DFT results

HSE06 gives trigonal Cs2TlI3 (cesium thallium iodide) in P-3m1 a theoretical direct gap Eg^dir of 3.98 eV.